With DFT-r2SCAN, we obtain for BaAuO2 (space group C2/m) an electron DOS mass of 6.85 m₀, a hole DOS mass of 1.30 m₀, a minimum energy separation to the next conduction band for states near the CBM of 1.29 eV, a smallest principal value of the conduction-band effective mass tensor of 0.83 m₀, an electron effective mass in the heaviest direction of 3.99 m₀ and an absolute CBM offset between spin channels of 0.00 eV.
Calculations on AlAsO4 (space group P21/c) with r2SCAN+rVV10 yield an electron DOS mass of 0.45 m₀, a hole DOS mass of 1.42 m₀, a minimum energy separation to the next conduction band for states near the CBM of 2.58 eV, a smallest principal value of the conduction-band effective mass tensor of 0.37 m₀, an electron effective mass in the heaviest direction of 0.59 m₀ and an absolute CBM offset between spin channels of 0.00 eV.